Calculated properties

According to DFT-PBE, TiV₂Sb [P4₂/mmc] has a conventional cell volume of 127.2 Å³ and a number of atoms in the cell of 8.
According to PET-MAD-S 1.6 (machine-learned potential), ZrNbGe₂Sb₂ [P4mm] has a unit-cell volume of 121.3 Å³ and a number of atoms in the cell of 6.
At the HISS level, Hf₅C₄Se [R-3m] shows a cell volume (hexagonal axes) of 414.2 Å³ and a number of formula units Z of 3.
According to DFT (LDA), AgCdGaSe3 [Cm] has a unit-cell volume (Z = 2) of 300.9 Å³.
At the DFT-r2SCAN level, Mn₂Fe₅GaN₈ [Cm] shows a unit cell volume (Z = 2) of 353.6 Å³ and a volume per atom of 11.05 Å³.
At the DFT-r2SCAN level, AgSnTlS₃ [Cmcm] shows a unit cell volume of 576.5 Å³ and a number of atoms in the cell of 24.
At the DFT-r2SCAN level, Sc2C [P-3m1] shows a unit-cell volume (3 atoms) of 54.15 Å³.
According to PET-OMAD-S (machine-learned potential), Cu₅PdP₂As₂ [Fmm2] has a volume of the unit cell of 645.9 Å³ and a number of atoms in the cell of 40.
At the PET-OMat-S (machine-learned potential) level, Ta₂Nb₂Ru₅Co [C2/m] shows a unit cell volume of 306.4 Å³, a number of formula units Z of 2 and a volume per atom of 15.32 Å³.
According to MS0, ScHfZnGa [P4mm] has a cell volume V (Z = 1) of 71.90 Å³.
According to DFT-PBEsol, Zr₆ON [P312] has a volume of the unit cell (Z = 2) of 281.8 Å³.
According to r2SCAN+rVV10, Ba2GaTeSe5 [Cmc21] has a unit cell volume (Z = 4) of 1062 Å³.
At the MACE-MPA-0 (machine-learned potential) level, Pb₂ZrSnO₆ [Pmm2] shows a conventional cell volume of 148.0 Å³ and a number of formula units Z of 1.
According to r2SCAN+rVV10, GaAsO₄ [P2₁/c] has a volume of the conventional unit cell (Z = 2) of 113.0 Å³ and a volume per atom of 9.420 Å³.
According to DFT-r2SCAN, Co₃RhSi₂ [R-3m] has a conventional cell volume (hexagonal axes) of 2277 Å³, a number of atoms in the cell of 198 and a volume per atom of 11.50 Å³.
At the PET-OMat-S (machine-learned potential) level, USi₃ [Pm-3m] shows a unit cell volume (4 atoms) of 64.92 Å³ and a volume per atom of 16.23 Å³.